* MoSi2C3 (space group P6_3mc): MACE-MPA-0 (machine-learned potential) unit cell volume 134.5 Å³, number of atoms in the cell 12
* Sn2Ru (space group P4_2/mnm): PBE conventional cell volume (6 atoms) 149.2 Å³